DFT results

beta-diplatinum silicide was studied in r²SCAN, where its G-modulus equals 32 GPa and its modulus of elasticity in tension equals 92 GPa. the Sc-Pt-In compound Sc3Pt4In (Pmma) was studied in r²SCAN, where its interband imaginary permittivity ε″ at 3 eV equals 6.2 and its interband imaginary permittivity ε″ at 5 eV equals 13.